First-principles data

compound	symmetry	method	result
cotunnite-type MgH2	-	r2SCAN + SOC	energy separation of the spin-split valence bands 0.00 meV; k-linear spin-splitting coefficient of the valence band 0.00 eV Å; magnitude of the conduction-band spin splitting 0.00 meV; conduction-band spin-splitting coefficient α 0.00 eV Å
CsTaSBr4	C2	r2SCAN + SOC	energy separation of the spin-split valence bands 26 meV; magnitude of the conduction-band spin splitting 13 meV; conduction-band spin-splitting coefficient α 0.15 eV Å